Computed values

Compound; Symmetry; Theory; Result
rhombohedral SiP2S6; R3, #146; r²SCAN+rVV10; "hull distance 41 meV atom⁻¹; atomisation energy per atom 3.73 eV per atom; density 2.54 g/cm3"
RbCuO; I4/mmm; r2SCAN; "hull distance 0.0 meV atom⁻¹; atomisation energy per atom 3.55 eV per atom; density 4.19 g/cm3"
orthorhombic Rb2MnZrSe4; Fddd, #70; r²SCAN+rVV10; "hull distance 78 meV atom⁻¹; atomisation energy per atom 4.10 eV per atom; density 3.95 g/cm3"
vacancy-ordered double perovskite Cs2TeBr6; -; r²SCAN+rVV10; "hull distance 0.0 meV atom⁻¹; atomisation energy per atom 2.69 eV per atom; density 4.52 g/cm3; formation enthalpy with spin-orbit coupling -1.246 eV per atom"
K2CoTiS4; Fddd; r²SCAN+rVV10; "hull distance 13 meV atom⁻¹; atomisation energy per atom 4.32 eV per atom; density 2.56 g/cm3"
triclinic ZnVO3; P-1, #2; r²SCAN+U; "hull distance 104 meV atom⁻¹; density 3.99 g/cm3"
C8H10N4NiO6S2; P-1; r²SCAN+rVV10; "hull distance 128 meV atom⁻¹; atomisation energy per atom 4.81 eV per atom; density 2.13 g/cm3"
orthorhombic C6H8MnN8O4; Pnnm, #58; r²SCAN+rVV10; "hull distance 259 meV atom⁻¹; atomisation energy per atom 4.71 eV per atom; density 1.83 g/cm3"
triclinic C5H17N2NaO11P2; P-1, #2; r²SCAN+rVV10; "hull distance 133 meV atom⁻¹; atomisation energy per atom 4.35 eV per atom; density 1.86 g/cm3"
monoclinic Fr3PuO4(OH)2·3H2O; C2/c, #15; r²SCAN+U; "hull distance 0.0 meV atom⁻¹; density 5.85 g/cm3"
ThNI; P4/nmm; r²SCAN+rVV10; "hull distance 0.0 meV atom⁻¹; atomisation energy per atom 6.26 eV per atom; density 7.92 g/cm3; formation enthalpy with spin-orbit coupling -2.049 eV per atom"
rhombohedral K3PbIrO6; R-3c, #167; r2SCAN; "hull distance 0.0 meV atom⁻¹; atomisation energy per atom 4.03 eV per atom; density 5.67 g/cm3; formation enthalpy with spin-orbit coupling -1.326 eV per atom"
triclinic Na3MgHP2O8; P-1, #2; r2SCAN; "hull distance 0.0 meV atom⁻¹; atomisation energy per atom 4.88 eV per atom; density 2.92 g/cm3"
cubic CrCoRuAl; F-43m, #216; r2SCAN; "hull distance 63 meV atom⁻¹; atomisation energy per atom 4.82 eV per atom; density 7.97 g/cm3"
Ti(SO4)2; R3; r2SCAN; "hull distance 13 meV atom⁻¹; atomisation energy per atom 4.89 eV per atom; density 2.69 g/cm3"
monoclinic CaCuO2; C2/m, #12; r2SCAN; "hull distance 69 meV atom⁻¹; atomisation energy per atom 4.86 eV per atom; density 4.62 g/cm3"
triclinic BaWN3; P1, #1; r2SCAN; "hull distance 79 meV atom⁻¹; atomisation energy per atom 5.63 eV per atom; density 7.12 g/cm3; formation enthalpy with spin-orbit coupling -0.740 eV per atom"
monoclinic NaPb2NpBr8; P2/m, #10; r²SCAN+U; "hull distance 32 meV atom⁻¹; density 5.05 g/cm3"
Cs2NpBr4F2; C2/m; r²SCAN+rVV10; "hull distance 41 meV atom⁻¹; atomisation energy per atom 4.08 eV per atom; density 4.92 g/cm3; formation enthalpy with spin-orbit coupling -2.483 eV per atom"
rhombohedral Sr2NH; R-3m, #166; r2SCAN; "hull distance 0.0 meV atom⁻¹; atomisation energy per atom 3.44 eV per atom; density 3.99 g/cm3"